We ran PBEsol on Ca4MoW2SeO16 (space group P2) and found that its unit cell volume (24 atoms) is 302.5 Å³.
When L11 PtCo (space group R-3m) is calculated with PBEsol, the cell volume (hexagonal axes, Z = 3) is 78.31 Å³.